Calculated properties

compound; space group; functional; remark; mixing energy relative to Fe2B and Co2B in the I4/mcm structure [meV atom⁻¹]
orthorhombic FeCo3B2; Fmm2, #42; WC; doubtful: it includes the strain energy of another functional's geometry; 1.366